Simulation summary

Compound; Symmetry; Case; Method; Remark; Result; expt.
Ti₂Fe₂IrPtGa₂; P4̄m2; -; DFT (r2SCAN); metallic, and in good metals electrons carry most of the heat; "bulk/shear modulus ratio 2.15; speed of sound (longitudinal) 5.12 km/s; S-wave velocity V_S 2.74 km/s; average speed of sound 3.06 km/s; Debye temperature 381 K; glass limit of κ_lat 1.0 W m⁻¹ K⁻¹"; -
Na3Ca2RuO6; C2/m; -; DFT (r2SCAN); -; VB1–VB2 splitting in the spin channel of the VBM 0.06 eV; -
Sc₄C₂F₃; P3̄m1; sheet, layer count 1; r²SCAN+D3(BJ); -; cleavage energy 0.37 J m⁻²; -
gallium arsenide (GaAs); P6₃/mmc; -; DFT (r2SCAN); -; "volumetric mass density 6.283 g/cc; mean nearest-neighbour distance 2.675 angstrom; lattice constant a 3.736 angstrom; unit-cell edge length c 6.324 angstrom; shortest Ga–X distance (X any atom) 2.675 angstrom"; GaAs (cubic, F-43m): density 5.32 g/cm³ (298 K)
PdIn/aluminum arsenide (001) Schottky contact; -; -; r²SCAN with HSE06 band edges; "this method failed a lab check: a barrier's change between two contacts on one III–V crystal; this method failed a lab check: a barrier's change between two nitrides or other such compounds on Si or Ge"; "n-type SBH 0.94 eV; p-type SBH 1.05 eV"; -
PdAg2Zn9; P-1; -; DFT (r2SCAN); -; "stiffness coefficient c44 34.5 GPa; stiffness coefficient c55 45.1 GPa; stiffness coefficient c66 40.7 GPa; stiffness coefficient c14 1.4 GPa; stiffness coefficient c15 -6.3 GPa; stiffness coefficient c16 2.5 GPa"; -
ScPt₂; I4₁/amd; -; DFT (r2SCAN); -; "ε_1 at 633 nm 9.4; optical dielectric constant (imaginary part, 633 nm) 24"; -
Mg₆NbGa₁₂; R3̄; -; DFT (r2SCAN); -; "niobium 4d occupation number per atom 4.5; centre of gravity of the occupied Nb 4d states with respect to the Fermi energy -2.19 eV; gallium 4s occupation number per atom 1.3; centre of gravity of the occupied Ga 4s states with respect to the Fermi energy -5.92 eV; gallium 4p occupation number per atom 2.3; centre of gravity of the occupied Ga 4p states with respect to the Fermi energy -3.68 eV"; -
Ta₂Pd₂AlIn; P4̄m2; -; r²SCAN+rVV10; -; E_f -0.19 eV/atom; -
Ba₃NdRu₂O₉; P6₃/m; -; DFT (r2SCAN); -; "minimum Ru–O interatomic distance 1.92 angstrom; minimum Nd–O interatomic distance 2.31 angstrom; minimum Ba–O interatomic distance 2.81 angstrom"; -
C₈H₄N₂Se₂; P2₁/c; P = 1 GPa; r²SCAN+D3(BJ); -; wavenumber of the lowest-lying optical phonon at the Brillouin zone centre (negative if imaginary) 37.42 1/cm; -
CaMg₃PAsI₂; Pm; -; DFT (PBEsol); -; "m_h* (harmonic average over directions) 0.345 m_0; maximum zone-centre phonon frequency ω_max of the modelled cell 314.4 1/cm; mixing enthalpy with respect to P2/m Ca₄PAsI₂ and P2/m Mg₄PAsI₂ -8.171 meV atom⁻¹"; -
Ti₂FeNi₉; P4/mmm; -; PBEsol+DMFT; -; "largest local d moment surviving at long times in the paramagnet 2.680 μ_B; largest instantaneous d-shell moment m_inst 2.849 μ_B"; -
Mg4TeSe3; P3m1; -; hybrid DFT (HSE06); -; computed bandgap energy 2.57 eV; -
CrMn₃S₆; R3̄; Fᵢ[0], 30-site supercell; PBEsol+DMFT; -; "largest local d moment surviving at long times in the paramagnet 3.247 μ_B; largest instantaneous d-shell moment m_inst 3.486 μ_B"; -
Hf₂ZrCrN₂; Amm2; -; DFT (r2SCAN); -; net magnetic moment μ 0.26 μB/atom; -
Sc5Zr5Ga6; Amm2; (120) surface; DFT (r2SCAN); -; E_surf 1.67 J m⁻²; -
Cs2Sr2PBi; P4mm; -1.5% biaxial strain in the (100) plane; SevenNet-l3i5 (machine-learned potential); -; "strain energy 2.392 meV atom⁻¹; average of the two in-plane principal stresses (tension taken as positive) -0.568 GPa"; -
rock-salt titanium nitride; Fm3̄m; -; RPA@PBEsol; doubtful: it includes the strain energy of another functional's geometry; E_f -1.75 eV/atom; formation enthalpy -336 kJ/mol (NaCl type, 298 K)
orthorhombic perovskite yttrium scandate (001)/trigonal Ho₂O₂Se(011̄1) stack; -; -; r²SCAN+rVV10 with HSE06 band edges; 4f levels left out; "valence band offset E_v(YScO₃) − E_v(Ho₂O₂Se) -2.08 eV; conduction band offset E_c(YScO₃) − E_c(Ho₂O₂Se) 1.26 eV"; -
CuGe₂SiAs₄; Fmm2; -; DFT (r2SCAN); -; bulk elastic modulus 61 GPa; -
Nb₄Co₃Ir; I4/mmm; uniaxial strain ε = -4.5% along [110]; DFT (r2SCAN); without LO-TO splitting; highest-frequency Γ mode without LO–TO splitting 278 1/cm; -
CaRhF5; C2/c; -; r²SCAN + SOC; "The undoped crystal's own electrons and holes change the coefficient by 10 μV/K or more up to 10¹⁹ per cm³ at 900 K, and the second set's often at heavier doping and lower temperature too. Those values, of which some even have their sign reversed, hang on the gap, and on giving electrons and holes the same relaxation time. r2SCAN usually makes a gap too narrow. HSE06 gives these bands a gap of 3.11 eV; The holes are so heavy that they may hop rather than move in bands, which the calculation assumes"; "thermopower S (undoped, best-conducting direction, 600 K) -878 μV/K; thermopower S (undoped, best-conducting direction, 900 K) -671 μV/K; Seebeck coefficient α without doping (second most conductive axis, T = 600 K) -735 μV/K; Seebeck coefficient α without doping (second most conductive axis, T = 900 K) -428 μV/K; intrinsic thermopower along the third most conductive direction at 600 K 95 μV/K; intrinsic thermopower along the third most conductive direction at 900 K 202 μV/K"; -
BaErMn₂O₅; P4/nmm; -; r²SCAN+U; -; "minimum Mn–O interatomic distance 1.94 angstrom; minimum Er–O interatomic distance 2.39 angstrom; minimum Ba–O interatomic distance 2.77 angstrom"; -
Cs₄PtH₆; Im3̄m; -; r²SCAN+rVV10; -; g(E_F) 0.40 per eV per atom; -
tetragonal barium tungstate; -; Fe_W, 1-in-4 replacement; r²SCAN+rVV10; -; "cell spin magnetic moment 2 μ_B; maximum local spin moment 1.351 μ_B"; -
iron mononitride (FeN); F4̄3m; -; r²SCAN shifted to the HSE06 gap; -; "static index of refraction (electronic only) 3.53; high-frequency dielectric constant 12.4; RI at 589 nm 4.29; direct-transition absorption onset at α = 1 × 10⁴ cm⁻¹ 2.42 eV; computed absorption onset energy minus bandgap 0.98 eV; direct-transition absorption onset at α = 10 × 10⁴ cm⁻¹ 2.47 eV"; -
B₃N₃H₁₂; Pbcm; -; r²SCAN+rVV10; -; "hull distance 53 meV atom⁻¹; atomisation energy per atom 3.83 eV/atom; volumetric mass density 1.02 g/cc"; B3N3H12 (orthorhombic): density 0.95 g/cm³ (298 K, calculated from lattice parameters)
NbMoCr₂N₂; P4mm; biaxially strained by -1% in the (001) plane; WC; -; density of states within about 0.2 eV of the Fermi energy 0.412 states/eV per atom; -
Ti₃IrAl₂C; Fd3̄m; -; DFT (r2SCAN); -; "average Bader volume of Ti 10.3 Å³; average Bader volume of Ir 32.5 Å³; average Bader volume of Al 9.4 Å³; average Bader volume of C 14.4 Å³"; -
Zr3NiPdAuZn3; P-6; -; DFT (r2SCAN); -; V/N 16.9 A^3/atom; -
amorphous SiO₂/HfO₂ with a mixed-oxide dipole layer (75% La, 25% Ce); -; -; DFT (r2SCAN); a learned potential made the glass; "V_t shift -0.475 V; thickness increment Δt 2.96 angstrom; formation energy E_f per cation (crystalline oxide reference) -0.320 eV"; -